[PBEsol+DMFT] intermetallic Co2Ag3Cu3 [Amm2, #38], +1.5% shear deformation between [010] and [001]: Sommerfeld coefficient γ = 112.88 mJ/(mol K²)
[DFT (r2SCAN)] intermetallic MnPt12Ga3 [P4/mmm, #123]: ΔE_hull = 22 meV atom⁻¹, energy of cohesion = 5.46 eV/atom, density of states at the Fermi energy = 0.76 per eV per atom, bare Sommerfeld coefficient = 28.6 mJ/(mol K²), density = 18.1 g cm⁻³, formation energy with SOC = -0.439 eV/atom
[DFT (r2SCAN)] T2-Nb5SiB2: ΔE_hull = 0.0 meV atom⁻¹, energy of cohesion = 6.88 eV/atom, density of states at the Fermi energy = 0.37 per eV per atom, bare Sommerfeld coefficient = 7.04 mJ/(mol K²), density = 7.52 g cm⁻³
[r2SCAN+rVV10, harmonic] rock salt YBi: upper-to-lower edge frequency ratio of the lowest phonon band gap (r2SCAN, 1 if no gap) = 1.11, r2SCAN zero-point vibrational energy = 19.9 meV atom⁻¹, lattice vibrational entropy (r2SCAN, T = 298 K) = 87.6 J/(mol K)
[DFT (r2SCAN)] La2TmCuS5 (lanthanum thulium copper sulfide) [Cmc21, #36]: ΔE_hull = 4 meV atom⁻¹, density of states at the Fermi energy = 0.03 per eV per atom, bare Sommerfeld coefficient = 0.63 mJ/(mol K²), density = 5.68 g cm⁻³
[PBEsol+DMFT] FeB (iron boride) [Cmcm, #63]: Sommerfeld coefficient γ = 22.84 mJ/(mol K²); vs observed: FeB (Pnma): Sommerfeld coefficient 10.33 mJ/(mol K²)
[DFT (r2SCAN)] Sr2P2TeO9 [P-1, #2]: entropy of lattice vibrations at 50 K = 25 J/(mol K), entropy of lattice vibrations at 100 K = 84 J/(mol K), entropy of lattice vibrations at 200 K = 193 J/(mol K), entropy of lattice vibrations at 298 K = 280 J/(mol K), entropy of lattice vibrations at 600 K = 476 J/(mol K), entropy of lattice vibrations at 1000 K = 641 J/(mol K)
[DFT (r2SCAN)] intermetallic TiNb2Ir3 [Cmmm, #65]: energy of cohesion = 7.18 eV/atom, density of states at the Fermi energy = 0.83 per eV per atom, bare Sommerfeld coefficient = 11.76 mJ/(mol K²), density = 14.4 g cm⁻³, formation energy with SOC = -0.684 eV/atom
[DFT (r2SCAN)] Mg2ZrRh3 [P4/mmm]: ΔE_hull = 43 meV atom⁻¹, energy of cohesion = 4.96 eV/atom, density of states at the Fermi energy = 0.30 per eV per atom, bare Sommerfeld coefficient = 4.26 mJ/(mol K²), density = 7.84 g cm⁻³
[DFT (r2SCAN)] Cu2Ga2TeS3 [C2]: constant-volume heat capacity at 50 K = 56.8 J/(mol K), constant-volume heat capacity at 100 K = 114.4 J/(mol K), constant-volume heat capacity at 200 K = 167.2 J/(mol K), constant-volume heat capacity at 298 K = 183.2 J/(mol K), constant-volume heat capacity at 600 K = 195.2 J/(mol K), constant-volume heat capacity at 1000 K = 197.6 J/(mol K)
[DFT (r2SCAN)] intermetallic Hf3IrGa3 [Cmcm, #63]: ΔE_hull = 89 meV atom⁻¹, energy of cohesion = 5.61 eV/atom, density of states at the Fermi energy = 0.51 per eV per atom, bare Sommerfeld coefficient = 8.40 mJ/(mol K²), density = 12.65 g cm⁻³, formation energy with SOC = -0.659 eV/atom
[DFT (r2SCAN)] Nb3PdC (niobium palladium carbide) [Cmcm, #63]: ΔE_hull = 87 meV atom⁻¹, energy of cohesion = 6.61 eV/atom, density of states at the Fermi energy = 0.75 per eV per atom, bare Sommerfeld coefficient = 8.80 mJ/(mol K²), density = 8.70 g cm⁻³
[DFT (r2SCAN)] intermetallic MgNi2Al9 [I41/amd, #141]: ΔE_hull = 81 meV atom⁻¹, energy of cohesion = 3.81 eV/atom, density of states at the Fermi energy = 0.25 per eV per atom, bare Sommerfeld coefficient = 7.1 mJ/(mol K²), density = 3.41 g cm⁻³
[DFT (r2SCAN)] Cs3Na2HgF9 [P-3m1]: ΔE_hull = 10 meV atom⁻¹, energy of cohesion = 3.21 eV/atom, density of states at the Fermi energy = 0.61 per eV per atom, bare Sommerfeld coefficient = 21.4 mJ/(mol K²), density = 4.97 g cm⁻³, formation energy with SOC = -2.375 eV/atom
[DFT (r2SCAN)] Ga2S2Se [Imm2]: lowest zone-center optical phonon frequency (negative if imaginary) = 48.46 1/cm, mean linear thermal expansivity at 300 K = 9.036 ppm/°C, average Grüneisen parameter at 300 K = 0.595, isobaric heat capacity at 300 K = 113.55 J/(mol K), 298.15 K entropy = 153.95 J/(mol K)
[PET-MAD, harmonic, at constant volume, on a structure that the potential relaxed and DFT didn't] Cu5AlO4 (copper aluminum oxide) [P-3m1, #164]: MLIP harmonic C_V(298 K) = 197 J/(mol K)
[PBEsol+DMFT] Ti4FeCo3 [I4/mmm], I4/mmm order with 42% unlike pairs: Sommerfeld coefficient γ = 35.752 mJ/(mol K²)
[PBEsol+DMFT] Hf6RuTeSe [P-6, #174]: Sommerfeld coefficient γ = 12.204 mJ/(mol K²)
[r2SCAN+rVV10] RbHoS2 (rubidium holmium sulfide) [R-3m, #166]: entropy of lattice vibrations at 50 K = 18.4 J/(mol K), entropy of lattice vibrations at 100 K = 52.0 J/(mol K), entropy of lattice vibrations at 200 K = 106.0 J/(mol K), entropy of lattice vibrations at 298 K = 142.4 J/(mol K), entropy of lattice vibrations at 600 K = 209.6 J/(mol K), entropy of lattice vibrations at 1000 K = 260.4 J/(mol K)
[PET-OMAD-S (machine-learned potential)] intermetallic Mo3Cu [Cmmm, #65]: lowest zone-center optical phonon frequency (negative if imaginary) = 64.52 1/cm, mean linear thermal expansivity at 300 K = 7.802 ppm/°C, average Grüneisen parameter at 300 K = 1.998, isobaric heat capacity at 300 K = 94.88 J/(mol K), 298.15 K entropy = 124.28 J/(mol K)
[PBEsol+DMFT] intermetallic Ti3Cu4 [I4/mmm, #139], (001) biaxial strain, ε = -2%: Sommerfeld coefficient γ = 15.575 mJ/(mol K²)
[DFT (r2SCAN)] intermetallic LaPt2Zn5 [Immm, #71]: ΔE_hull = 62 meV atom⁻¹, energy of cohesion = 3.43 eV/atom, density of states at the Fermi energy = 0.41 per eV per atom, bare Sommerfeld coefficient = 7.76 mJ/(mol K²), density = 9.86 g cm⁻³, formation energy with SOC = -0.590 eV/atom
[PBEsol+DMFT] intermetallic PtCo5Al6 [Cmmm, #65], pressurized to 8 GPa: Sommerfeld coefficient γ = 34.24 mJ/(mol K²)
[DFT (r2SCAN)] Ca2RhAuN (calcium rhodium gold nitride) [P4/mmm, #123]: ΔE_hull = 0.0 meV atom⁻¹, energy of cohesion = 4.38 eV/atom, density of states at the Fermi energy = 0.35 per eV per atom, bare Sommerfeld coefficient = 4.10 mJ/(mol K²), density = 6.92 g cm⁻³, formation energy with SOC = -0.807 eV/atom
[DFT (r2SCAN)] intermetallic YNi2Al3 [P6/mmm, #191]: ΔE_hull = 0.0 meV atom⁻¹, energy of cohesion = 4.72 eV/atom, density of states at the Fermi energy = 0.36 per eV per atom, bare Sommerfeld coefficient = 5.10 mJ/(mol K²), density = 5.07 g cm⁻³
[DFT (r2SCAN)] Ge3P4 [P-43m, #215]: constant-volume heat capacity at 50 K = 32.9 J/(mol K), constant-volume heat capacity at 100 K = 78.4 J/(mol K), constant-volume heat capacity at 200 K = 133.7 J/(mol K), constant-volume heat capacity at 298 K = 153.3 J/(mol K), constant-volume heat capacity at 600 K = 168.7 J/(mol K), constant-volume heat capacity at 1000 K = 172.2 J/(mol K)
[PBEsol+DMFT] intermetallic V3Ru2 [P4/mmm, #123]: Sommerfeld coefficient γ = 15.850 mJ/(mol K²)
[DFT (r2SCAN)] intermetallic Ca2Pd2Pt [C2/c, #15]: ΔE_hull = 55 meV atom⁻¹, energy of cohesion = 4.37 eV/atom, density of states at the Fermi energy = 0.32 per eV per atom, bare Sommerfeld coefficient = 3.80 mJ/(mol K²), density = 7.90 g cm⁻³, formation energy with SOC = -0.744 eV/atom
[r2SCAN+rVV10] TaPt2Se3 (tantalum platinum selenide) [P21/m, #11]: ΔE_hull = 236 meV atom⁻¹, energy of cohesion = 5.26 eV/atom, density of states at the Fermi energy = 0.35 per eV per atom, bare Sommerfeld coefficient = 4.92 mJ/(mol K²), density = 10.42 g cm⁻³, formation energy with SOC = -0.463 eV/atom
[r2SCAN+U] NiCrF6 (nickel chromium fluoride) [R-3, #148]: entropy of lattice vibrations at 50 K = 9.6 J/(mol K), entropy of lattice vibrations at 100 K = 40.0 J/(mol K), entropy of lattice vibrations at 200 K = 109.6 J/(mol K), entropy of lattice vibrations at 298 K = 168.0 J/(mol K), entropy of lattice vibrations at 600 K = 291.2 J/(mol K), entropy of lattice vibrations at 1000 K = 389.6 J/(mol K)
[DFT (r2SCAN)] Y2Pt4AgGe3 [P-4m2]: ΔE_hull = 88 meV atom⁻¹, energy of cohesion = 5.37 eV/atom, density of states at the Fermi energy = 0.71 per eV per atom, bare Sommerfeld coefficient = 16.6 mJ/(mol K²), density = 11.46 g cm⁻³, formation energy with SOC = -0.809 eV/atom
[DFT (r2SCAN)] Ce5P4S [Immm, #71]: ΔE_hull = 3 meV atom⁻¹, energy of cohesion = 5.55 eV/atom, density of states at the Fermi energy = 0.52 per eV per atom, bare Sommerfeld coefficient = 12.2 mJ/(mol K²), density = 5.48 g cm⁻³